{"formula": "Cd₃ZnTe₄", "sg": "No. 160", "xc": "SevenNet-0 (machine-learned potential)", "conventional cell volume (hexagonal axes) [Å³]": 831.5, "number of formula units Z": 3}
{"formula": "Pt₃Ta₂", "sg": "No. 139", "xc": "HSE", "conventional cell volume (Z = 2) [Å³]": 159.1}
{"formula": "Rh₉V₂Ti", "sg": "No. 123", "xc": "r²SCAN", "conventional cell volume (12 atoms) [Å³]": 163.2}
{"formula": "Ag2HgGeS3Te", "sg": "Cm", "xc": "HSE", "conventional cell volume (Z = 2) [Å³]": 404.9}
{"formula": "ilmenite-type zinc tin trioxide", "sg": "No. 148", "xc": "GGA-PBEsol", "conventional cell volume (hexagonal axes) [Å³]": 343.6, "number of atoms in the cell": 30}
{"formula": "BiAu₇Cr", "sg": "No. 6", "xc": "r²SCAN", "conventional cell volume [Å³]": 1374, "number of atoms in the cell": 72}
{"formula": "Ga3Sn", "sg": "Pm-3m", "xc": "r²SCAN", "conventional cell volume (4 atoms) [Å³]": 82.00}
{"formula": "PdZn₃K₄F₁₂", "sg": "No. 229", "xc": "r²SCAN", "conventional cell volume [Å³]": 554.4, "number of formula units Z": 2}